| Compound | Symmetry | Functional | Result |
|---|---|---|---|
| PbHfO3 | P4mm | PBE | unit cell volume (5 atoms) 73.43 Å³; volume per atom 14.69 Å³ |
| CoNiCu | P3m1 | PET-OMat-S (machine-learned potential) | unit cell volume (Z = 1) 33.39 Å³ |